Simulation summary

[r2SCAN] BaCuGa intermetallic in P213: average partial charge on barium by Bader partitioning = 1.16 e, average partial charge on copper by Bader partitioning = -0.69 e, average partial charge on gallium by Bader partitioning = -0.48 e
[r2SCAN] BaZnIn3 intermetallic in I4mm: distance between the nearest zinc and indium atoms = 2.69 Å, distance between the nearest barium and indium atoms = 3.63 Å